First-principles data

Task: estimate the DFT-HSE06 result for Fe7Ni [I4/mmm].
Answer: magnetic moment 20.44 μB/formula unit

Task: estimate the r2SCAN+rVV10 result for Y2PtSe5 [P21/m].
Answer: magnetic moment 0.00 μB/formula unit

Q: What does DFT-HSE06 give for CuAuS [Cmcm]?
A: The magnetic moment is 0.00 μB/formula unit.

Q: What does DFT-r2SCAN give for Li3BiO4 [P42/mnm]?
A: The magnetic moment is 0.00 μB/formula unit.

Q: What does DFT-r2SCAN give for Ti2Cr4C3As3 [C2/c]?
A: The magnetic moment is 0.00 μB/formula unit.

Task: estimate the HSE06+D3 result for TaICl [F-43m].
Answer: magnetic moment 0.00 μB/formula unit

Task: estimate the r2SCAN+rVV10 result for MoSe [Pmm2].
Answer: magnetic moment 0.00 μB/formula unit

Task: estimate the DFT-r2SCAN result for Ca2Mn2C3 [C2/m].
Answer: magnetic moment 0.00 μB/formula unit

Q: What does DFT-r2SCAN give for Cs3Bi2Ta3O12 [C2/m]?
A: The magnetic moment is 0.00 μB/formula unit.

Q: What does DFT-r2SCAN give for Li6GaSi [R3m] (remark: the magnetic order is undecided)?
A: The magnetic moment is 0.38 μB/formula unit.

Task: estimate the HISS result for FeCoNi [Pnma] (remark: another spin order may be lower).
Answer: magnetic moment 5.74 μB/formula unit

Task: estimate the r2SCAN+U result for MnFeF5 [P-1].
Answer: magnetic moment 0.00 μB/formula unit

Q: What does DFT-r2SCAN give for MnIrNiAl [Pmmm] (remark: doubtful: it relaxed to a cell whose proportions differ from the given one's by over 8%; another spin order may be lower)?
A: The magnetic moment is 4.70 μB/formula unit.

Task: estimate the r2SCAN+D4 result for MoPo2 [P63/mmc].
Answer: magnetic moment 0.00 μB/formula unit

Task: estimate the r2SCAN+rVV10 result for (H3O)Cd(HCl)Cl2F [C2/m].
Answer: magnetic moment 0.00 μB/formula unit

Q: What does DFT-r2SCAN give for ScIrS3 [Pnma]?
A: The magnetic moment is 0.00 μB/formula unit.

Q: What does r2SCANh give for HgSn(BO3)2 [R-3]?
A: The magnetic moment is 0.00 μB/formula unit.

Q: What does DFT-PBEsol give for BaAuGe [Imm2]?
A: The magnetic moment is 0.00 μB/formula unit.

Q: What does DFT-r2SCAN give for MgTa10O26 [Pc]?
A: The magnetic moment is 0.00 μB/formula unit.

Q: What does r2SCAN+rVV10 give for CaEuS2 [R-3m] (remark: the magnetic order is undecided)?
A: The magnetic moment is 7.0 μB/formula unit.

Q: What does OFR2 give for FePd6Mn [P4/mmm]?
A: The magnetic moment is 8.84 μB/formula unit.

Q: What does DFT-r2SCAN give for KBiF4 [P4/mmm]?
A: The magnetic moment is 0.00 μB/formula unit.

Q: What does DFT-PBEsol give for FeNiTlS2 [I-4m2] (remark: not the ground state)?
A: The magnetic moment is 2.10 μB/formula unit.

Q: What does SCAN give for NaHMn2O5 [Cm] (remark: not the ground state)?
A: The magnetic moment is 6.30 μB/formula unit.